Computed values

Crystal	Functional	Remark	Thermal conductivity at 100 K from Allen-Feldman theory [W/(m·K)]	Thermal conductivity at 150 K from Allen-Feldman theory [W/(m·K)]	Thermal conductivity at 200 K from Allen-Feldman theory [W/(m·K)]	Thermal conductivity at 250 K from Allen-Feldman theory [W/(m·K)]	Thermal conductivity at 400 K from Allen-Feldman theory [W/(m·K)]	Thermal conductivity at 500 K from Allen-Feldman theory [W/(m·K)]
amorphous Al2O3-Ta2O5-ZrO2-SiO2 (30.1 mol% Ta2O5, 29.3 mol% ZrO2 and 8.1 mol% SiO2, balance Al2O3)	r²SCAN+rVV10	a learned potential made the glass; this method failed its lab check; its conductivities tend to be low	0.377	0.537	0.658	0.749	0.905	0.957